DFT results

cobalt rhodium oxide (Co<sub>5</sub>RhO<sub>8</sub>) (#166) by r2SCAN+U and HSE06 → optical permittivity ε<sub>opt</sub> 5.95, ionic permittivity 3.29, refractive index n 2.44, refractive index anisotropy (Δn) 0.050, sub-bandgap reflectance 0.175, high-frequency polarizability α<sub>∞</sub> 20.5 Å³ per formula unit
manganese palladium oxide (MnPd<sub>3</sub>O<sub>6</sub>) (#65) by PBEsol+U → optical permittivity ε<sub>opt</sub> 17.7, ionic permittivity 5.19, refractive index n 4.21, refractive index anisotropy (Δn) 0.437, sub-bandgap reflectance 0.379, high-frequency polarizability α<sub>∞</sub> 22.4 Å³ per formula unit
GeVO<sub>4</sub> (#65) by HSE06 → optical permittivity ε<sub>opt</sub> 5.44, refractive index n 2.33, refractive index anisotropy (Δn) 0.279, sub-bandgap reflectance 0.160, high-frequency polarizability α<sub>∞</sub> 8.17 Å³ per formula unit
behierite (tantalum orthoborate) by HSE06 → optical permittivity ε<sub>opt</sub> 4.47, min. optical phonon freq. (Γ point) 169 cm-1, maximum phonon frequency ω<sub>max</sub> at Γ (with NAC) 1195 cm-1
SrBa<sub>2</sub>BN<sub>3</sub> (#123) by HSE06 → optical permittivity ε<sub>opt</sub> 4.97, refractive index n 2.23, refractive index anisotropy (Δn) 0.475, sub-bandgap reflectance 0.145, high-frequency polarizability α<sub>∞</sub> 18.9 Å³ per formula unit
strontium zinc tin selenide (SrZnSnSe<sub>4</sub>) (#40) by r2SCAN and r2SCAN+rVV10 → optical permittivity ε<sub>opt</sub> 6.13, ionic permittivity 4.13, refractive index n 2.48, refractive index anisotropy (Δn) 0.317, sub-bandgap reflectance 0.180, high-frequency polarizability α<sub>∞</sub> 29.5 Å³ per formula unit
manganese gallium molybdenum oxide (MnGaMoO<sub>6</sub>) (#102) by r2SCAN+U and HSE06 → optical permittivity ε<sub>opt</sub> 7.48, ionic permittivity 19.6, refractive index n 2.74, refractive index anisotropy (Δn) 0.293, sub-bandgap reflectance 0.216, high-frequency polarizability α<sub>∞</sub> 14.9 Å³ per formula unit
Ba2Sn3O8 (C2/m) by r2SCAN → optical permittivity ε<sub>opt</sub> 3.53, ionic permittivity 6.38, refractive index n 1.88, refractive index anisotropy (Δn) 0.084, sub-bandgap reflectance 0.093, high-frequency polarizability α<sub>∞</sub> 23.0 Å³ per formula unit
cubic antiperovskite Na<sub>3</sub>OCl by r2SCAN → optical permittivity ε<sub>opt</sub> 2.65, ionic permittivity 11.9, refractive index n 1.63, refractive index anisotropy (Δn) 0.000, sub-bandgap reflectance 0.057, high-frequency polarizability α<sub>∞</sub> 7.56 Å³ per formula unit
Li3TaO4 (P2/c) by r2SCAN → optical permittivity ε<sub>opt</sub> 3.58, ionic permittivity 14.4, refractive index n 1.89, refractive index anisotropy (Δn) 0.164, sub-bandgap reflectance 0.095, high-frequency polarizability α<sub>∞</sub> 8.22 Å³ per formula unit
magnesium dimolybdate (MgMo<sub>2</sub>O<sub>7</sub>) (#4) by r2SCAN (remark: has imaginary modes) → optical permittivity ε<sub>opt</sub> 2.98, refractive index n 1.73, refractive index anisotropy (Δn) 0.112, sub-bandgap reflectance 0.071, high-frequency polarizability α<sub>∞</sub> 15.1 Å³ per formula unit, highest polar longitudinal optical phonon frequency 1020 cm-1
strontium lutetium oxide (SrLu<sub>2</sub>O<sub>4</sub>) (#227) by HSE06 → optical permittivity ε<sub>opt</sub> 3.38, refractive index n 1.84, refractive index anisotropy (Δn) 0.000, sub-bandgap reflectance 0.087, high-frequency polarizability α<sub>∞</sub> 11.7 Å³ per formula unit
barium molybdenum oxide (Ba<sub>3</sub>MoO<sub>6</sub>) (#12) by r2SCAN → optical permittivity ε<sub>opt</sub> 4.47, ionic permittivity 32.3, refractive index n 2.11, refractive index anisotropy (Δn) 0.023, sub-bandgap reflectance 0.128, high-frequency polarizability α<sub>∞</sub> 21.6 Å³ per formula unit
KH<sub>3</sub>F<sub>4</sub> (#167) by r2SCAN → optical permittivity ε<sub>opt</sub> 1.78, ionic permittivity 3.53, refractive index n 1.33, refractive index anisotropy (Δn) 0.047, sub-bandgap reflectance 0.020, high-frequency polarizability α<sub>∞</sub> 4.52 Å³ per formula unit
gallium titanium fluoride (Ga<sub>2</sub>TiF<sub>8</sub>) (#12) by HSE06 → optical permittivity ε<sub>opt</sub> 2.76, refractive index n 1.66, refractive index anisotropy (Δn) 0.143, sub-bandgap reflectance 0.062, high-frequency polarizability α<sub>∞</sub> 12.9 Å³ per formula unit
CrAuGeSe<sub>3</sub> (#63) by r2SCAN and PBEsol+U → optical permittivity ε<sub>opt</sub> 23.9, ionic permittivity 20.5, refractive index n 4.89, refractive index anisotropy (Δn) 1.147, sub-bandgap reflectance 0.436, high-frequency polarizability α<sub>∞</sub> 27.3 Å³ per formula unit
ZnSiAsP (#24) by r2SCAN → optical permittivity ε<sub>opt</sub> 10.2, ionic permittivity 1.71, refractive index n 3.19, refractive index anisotropy (Δn) 0.028, sub-bandgap reflectance 0.273, high-frequency polarizability α<sub>∞</sub> 14.5 Å³ per formula unit
Cu<sub>2</sub>AgGeF<sub>8</sub> (#2) by HSE06 → optical permittivity ε<sub>opt</sub> 3.79, refractive index n 1.95, refractive index anisotropy (Δn) 0.937, sub-bandgap reflectance 0.103, high-frequency polarizability α<sub>∞</sub> 17.8 Å³ per formula unit
Sr<sub>4</sub>SbPO (#107) by HSE06 → optical permittivity ε<sub>opt</sub> 6.58, refractive index n 2.56, refractive index anisotropy (Δn) 0.061, sub-bandgap reflectance 0.193, high-frequency polarizability α<sub>∞</sub> 30.9 Å³ per formula unit
Ba(OH)Br (Pnma) by r2SCAN → optical permittivity ε<sub>opt</sub> 3.07, ionic permittivity 6.26, refractive index n 1.75, refractive index anisotropy (Δn) 0.056, sub-bandgap reflectance 0.075, high-frequency polarizability α<sub>∞</sub> 8.55 Å³ per formula unit
hexagonal elpasolite AlNaCs<sub>2</sub>F<sub>6</sub> (#166) by r2SCAN → optical permittivity ε<sub>opt</sub> 2.17, ionic permittivity 3.93, refractive index n 1.47, refractive index anisotropy (Δn) 0.008, sub-bandgap reflectance 0.036, high-frequency polarizability α<sub>∞</sub> 10.9 Å³ per formula unit
β-AlGaO<sub>3</sub> by HSE06 → optical permittivity ε<sub>opt</sub> 3.24, min. optical phonon freq. (Γ point) 122 cm-1, maximum phonon frequency ω<sub>max</sub> at Γ (with NAC) 857 cm-1
Bi<sub>2</sub>DyO<sub>4</sub>Cl (#123) by r2SCANh → optical permittivity ε<sub>opt</sub> 4.86, min. optical phonon freq. (Γ point) 59 cm-1, maximum phonon frequency ω<sub>max</sub> at Γ (with NAC) 564 cm-1
Ba3Se2S (P-3m1) by HSE06 → optical permittivity ε<sub>opt</sub> 4.56, refractive index n 2.14, refractive index anisotropy (Δn) 0.002, sub-bandgap reflectance 0.131, high-frequency polarizability α<sub>∞</sub> 27.1 Å³ per formula unit